DFT results

## CaLaSb4 [Cmmm]
r2SCAN+rVV10 results
energy above the ground-state hull: 107 meV atom⁻¹
E_coh: 3.72 eV atom⁻¹
D(E_F): 0.31 per eV per atom
band-structure Sommerfeld coefficient γ_band: 4.32 mJ/(mol K²)
mass density: 5.64 g/cm^3
formation energy E_f calculated with spin–orbit coupling (SOC): -0.782 eV atom⁻¹

## Fe₃Co [Cmme, no. 67]
r2SCAN results
energy above the ground-state hull: 88 meV atom⁻¹
E_coh: 4.72 eV atom⁻¹
D(E_F): 0.60 per eV per atom
band-structure Sommerfeld coefficient γ_band: 5.68 mJ/(mol K²)
mass density: 8.14 g/cm^3